DFT results

[r2SCAN] NaPtGe2As [I4mm]: ρ = 7.27 g/cm3, energy above the lowest-energy combination of other phases = 94 meV per atom, cohesive energy Ec = 3.80 eV/atom, electronic DOS g(EF) = 0.30 per eV per atom
[r2SCAN+rVV10] Tl3Ac2NpTe6 [C2/m], 237Np Mössbauer parameters: neptunium isomer shift referenced to NpAl2 = 24 mm/s